Calculated properties

Task: estimate the r2SCAN+SOC result for hexagonal La6FeGe2 (space group P-62m, no. 189).
Answer: orbital moment μ_L of Fe for spins parallel to the c axis 0.046 Bohr magnetons

Q: What does r2SCAN+SOC give for orthorhombic FeNiCu (space group Imm2, no. 44)?
A: The orbital moment μ_L of Ni for b-axis magnetisation is 0.040 Bohr magnetons, the orbital moment μ_L of Cu for b-axis magnetisation is 0.005 Bohr magnetons, the orbital moment μ_L of Ni for spins parallel to the c axis is 0.039 Bohr magnetons and the orbital moment μ_L of Cu for spins parallel to the c axis is 0.005 Bohr magnetons.

Q: What does r2SCAN+SOC give for hexagonal MnNiGe (space group P-62m, no. 189)?
A: The orbital moment μ_L of Ni for spins parallel to the c axis is 0.003 Bohr magnetons and the orbital moment μ_L of Ni for spins parallel to the a axis is 0.002 Bohr magnetons.

Q: What does r2SCAN+SOC give for orthorhombic K2MnTiS4 (space group Fddd, no. 70)?
A: The orbital moment μ_L of Mn for spins parallel to the a axis is 0.000 Bohr magnetons, the orbital moment μ_L of Ti for spins parallel to the a axis is -0.005 Bohr magnetons, the orbital moment μ_L of Mn for b-axis magnetisation is 0.002 Bohr magnetons and the orbital moment μ_L of Ti for b-axis magnetisation is 0.000 Bohr magnetons.

Q: What does r2SCAN+SOC give for rhombohedral ScCo12B6 (space group R-3m, no. 166)?
A: The orbital moment μ_L of Sc for spins parallel to the c axis is 0.000 Bohr magnetons.

Q: What does r2SCAN+SOC give for cubic V6GaSi (space group Pm-3, no. 200)?
A: The orbital moment μ_L of V for spins parallel to the a axis is -0.005 Bohr magnetons.

Q: What does r2SCAN+SOC give for tetragonal Ti2VFe3 (space group P4/mmm, no. 123)?
A: The orbital moment μ_L of V for spins parallel to the c axis is -0.025 Bohr magnetons and the orbital moment μ_L of V for spins parallel to the a axis is -0.026 Bohr magnetons.

Q: What does r2SCAN+SOC give for rhombohedral Ti3NbFe8 (space group R3m, no. 160)?
A: The orbital moment μ_L of Nb for spins parallel to the a axis is -0.010 Bohr magnetons.

Q: What does r2SCAN+SOC give for orthorhombic LaMg2CrN4 (space group Pmn21, no. 31)?
A: The orbital moment μ_L of Cr for spins parallel to the a axis is -0.005 Bohr magnetons and the orbital moment μ_L of Cr for spins parallel to the c axis is -0.013 Bohr magnetons.

Task: estimate the r2SCAN+SOC result for LaCoSb (space group Cmcm).
Answer: orbital moment μ_L of Co for spins parallel to the c axis 0.104 Bohr magnetons and orbital moment μ_L of Co for spins parallel to the a axis 0.101 Bohr magnetons

Task: estimate the r2SCAN+SOC result for tetragonal V4Zn5 (space group I4/mmm, no. 139).
Answer: orbital moment μ_L of V for spins parallel to the c axis -0.015 Bohr magnetons and orbital moment μ_L of V for spins parallel to the a axis -0.013 Bohr magnetons

Q: What does r2SCAN+SOC give for tetragonal CoRh4Ga5 (space group P4/mmm, no. 123)?
A: The orbital moment μ_L of Co for spins parallel to the c axis is 0.028 Bohr magnetons and the orbital moment μ_L of Co for spins parallel to the a axis is 0.039 Bohr magnetons.

Q: What does r2SCAN+SOC give for VBr2 (space group P-3m1)?
A: The V orbital magnetic moment (spin quantization axis along [2 4 −1]) is -0.006 Bohr magnetons.

Q: What does r2SCAN+SOC give for tetragonal VCrRu (space group P4/nmm, no. 129)?
A: The orbital moment μ_L of V for spins parallel to the c axis is -0.007 Bohr magnetons and the orbital moment μ_L of V for spins parallel to the a axis is -0.006 Bohr magnetons.

Task: estimate the r2SCAN+SOC result for orthorhombic TaMnP (space group Pnma, no. 62).
Answer: orbital moment μ_L of Ta for spins parallel to the c axis 0.004 Bohr magnetons, orbital moment μ_L of Mn for spins parallel to the c axis 0.067 Bohr magnetons and orbital moment μ_L of Mn for b-axis magnetisation 0.079 Bohr magnetons

Q: What does r2SCAN+SOC give for hexagonal MnNi3 (space group P63/mmc, no. 194)?
A: The orbital moment μ_L of Ni for spins parallel to the c axis is 0.039 Bohr magnetons and the orbital moment μ_L of Ni for spins parallel to the a axis is 0.036 Bohr magnetons.

Q: What does r2SCAN+SOC give for monoclinic Sr2CrRuO6 (space group C2/m, no. 12)?
A: The orbital moment μ_L of Cr for b-axis magnetisation is -0.028 Bohr magnetons.

Task: estimate the r2SCAN+SOC result for tetragonal Mn2AgZn9 (space group P4/mmm, no. 123).
Answer: orbital moment μ_L of Ag for spins parallel to the c axis 0.005 Bohr magnetons and orbital moment μ_L of Ag for spins parallel to the a axis 0.005 Bohr magnetons

Q: What does r2SCAN+SOC give for orthorhombic NbVNi3 (space group Cmcm, no. 63)?
A: The orbital moment μ_L of V for b-axis magnetisation is -0.003 Bohr magnetons and the orbital moment μ_L of V for spins parallel to the c axis is 0.000 Bohr magnetons.